Ga5N2AsSb2 (R3m)
functional: DFT-PBEsol
conventional cell volume (hexagonal axes): 599.0 Å³
number of formula units Z: 3
volume per atom: 19.97 Å³

Co$_3$TeO$_5$ (P$\bar{1}$)
functional: r2SCAN+U+rVV10
unit cell volume: 210.1 Å³
number of formula units Z: 2

ZrTi$_5$N$_6$ (C2/m)
functional: DFT-PBE
conventional cell volume: 241.1 Å³
number of formula units Z: 2

Li$_3$Ca$_4$Zn$_5$ (P$\bar{6}$m2)
functional: DFT-r2SCAN
unit cell volume (12 atoms): 259.7 Å³
volume per atom: 21.64 Å³

Mo$_2$TeS$_3$ (Cm)
functional: CHGNet 0.3.0+D3(BJ) (machine-learned potential)
cell volume V: 444.6 Å³
number of formula units Z: 4

lithium metaniobate (P4mm)
functional: MACE-MPA-0 (machine-learned potential)
unit cell volume: 67.14 Å³
number of atoms in the cell: 5

VCoGe (I4mm)
functional: DFT (LDA)
unit cell volume: 70.70 Å³
number of formula units Z: 2

KAgPCl$_6$ (C2)
functional: DFT-r2SCAN
cell volume V (Z = 2): 496.1 Å³
volume per atom: 27.56 Å³